Calculated properties

Cr3SiTe3 (space group Cm); DFT-r2SCAN; unit cell volume (Z = 2) 313.2 Å³; volume per atom 22.37 Å³
CrZnP2 (space group P63/mmc); DFT-r2SCAN; unit-cell volume 120.6 Å³; number of formula units Z 2
Gd₇Pd₃ (space group No. 186); DFT-PBE; conventional cell volume (Z = 2) 556.6 Å³; volume per atom 27.83 Å³
Ag5Pt4Ni (space group Pmmm); MACE-MPA-0 (machine-learned potential); volume of the conventional unit cell 162.3 Å³; number of formula units Z 1
Sr₂NiBi (space group No. 62); DFT-PBEsol; unit-cell volume 476.6 Å³; number of formula units Z 4
In₈SbAs₇ (space group No. 216); r2SCAN+rVV10; unit cell volume 1851 Å³; number of formula units Z 4
MgPtIn (space group P63/mmc); DFT-r2SCAN; unit-cell volume (6 atoms) 110.5 Å³
HgZn₂(SeH)Se₂Cl (space group No. 11); HSE06+D3; volume of the unit cell (Z = 2) 360.2 Å³
Al₃In₂GaSe₆ (space group No. 8); r2SCAN+D3(BJ); unit-cell volume 629.9 Å³; number of atoms in the cell 24
Ta₄NbIn (space group No. 12); DFT-r2SCAN; unit cell volume (12 atoms) 223.2 Å³
Al₅P₂As₂Sb (space group No. 44); GFN1-xTB (tight binding); volume of the unit cell 443.0 Å³; number of formula units Z 2; volume per atom 22.15 Å³
β-silver tetraiodocadmate (space group No. 121); HSEsol; volume of the conventional unit cell 522.2 Å³; number of atoms in the cell 14